When Ca2BiIrO8 (Cmmm) is calculated with HSE06 + spin-orbit coupling (remark: The electrons are so heavy that they may hop rather than move in bands, which the calculation assumes), the Seebeck coefficient S of the undoped material at 600 K is 734 uV/K and the Seebeck coefficient S of the undoped material at 900 K is 571 uV/K. When LiCuAs2 (Pna21) (temperature: 300) is calculated with DFT (r2SCAN), the largest eigenvalue of κ_lat (r2SCAN, phonon BTE, T = 300 K) is 3.99 W/mK, the lattice contribution to the thermal conductivity at 300 K (directional average, single isotope per element, r2SCAN + BTE) is 3.65 W/mK, the 4-phonon to total scattering rate ratio for heat-carrying modes (phonon BTE, r2SCAN, 300 K) is 7.5 %, the thermal-conductivity-weighted median phonon mean free path at 300 K from r2SCAN BTE calculations is 55.0 nm, the lattice thermal conductivity along the a axis at 300 K from the Boltzmann transport equation with r2SCAN is 3.30 W/mK and the b-axis lattice thermal conductivity at 300 K from the Boltzmann transport equation with r2SCAN is 3.61 W/mK. We ran r2SCAN+rVV10 on K2AgVSe4 (Fddd) and found that its enthalpy of formation is -0.99 eV atom⁻¹. We ran DFT (r2SCAN) on the HfV2 (001) surface (I4_122) (top layer 2 V, then Hf and, on the other side, top layer Hf, then 2 V) and found that its average surface formation energy is 2.19 J/m^2 and its mean direction-averaged surface stress (tensile positive) is 2.3 N/m. When Cu2CdMnS4 (I-42m) is calculated with DFT (r2SCAN), the electric field gradient (EFG) Vzz at copper nuclei is -0.33 ×10²¹ V/m², the EFG asymmetry parameter η at the Cu site is 0.00, the Cu quadrupolar coupling constant CQ (absolute value) is 1.77 MHz, the highest-frequency Cu NQR line is 0.885 MHz, the electric field gradient (EFG) Vzz at cadmium nuclei is 1.21 ×10²¹ V/m² and the EFG asymmetry parameter η at the Cd site is 0.00. When HfRu5Si4 (P4/mmm) is calculated with MACE-MPA-0 (machine-learned potential) (remark: without LO-TO splitting), the highest optical phonon frequency at Γ is 406 cm-1. We ran DFT (r2SCAN) on neutral V_O (3-fold site) in CsFeMo2O8 (P-3m1) (36-atom supercell) (remark: not the ground state) and found that its computed largest Eg near the Fermi energy is 1.500 eV and its computed HOMO-LUMO gap is 0.061 eV. We ran TM on neutral Ru_Mg in MgTaRuCo (F-43m) (32-atom supercell) and found that its D(E) averaged from about 0.4 eV below to about 0.4 eV above EF is 0.434 states/eV per atom, its spin polarization near EF is 15.94 %, its net spin magnetisation per cell is 2.799 μ_B and its maximum local spin moment is 0.698 μ_B. When NaBaIrH6 (F-43m) is calculated with DFT (r2SCAN) (remark: without LO-TO splitting), the highest optical phonon frequency at Γ is 2038 cm-1. When Cd2MgCaSe4 (P2/m) is calculated with DFT (PBEsol), the lowest Γ-point phonon frequency excluding acoustic modes (imaginary reported as negative) is 34.81 cm-1. We ran r2SCAN with HSE06 band edges on V_S in sarabauite (CaSb10O10S6) (8f site at (0.2, 0.48, 0.97), most favorable growth conditions for the defect) (remark: further charges may be stable; The perfect crystal gains by a distortion that a defect or a carrier set off in another calculation, so it is probably unstable at 0 K, and these numbers are for the undistorted form) and found that its E_form (EF at midgap) is 0.81 eV. When BaCrO4 (I41/a) is calculated with PET-MAD-S 1.6 (machine-learned potential) (remark: without LO-TO splitting), the highest optical phonon frequency at Γ is 923 cm-1.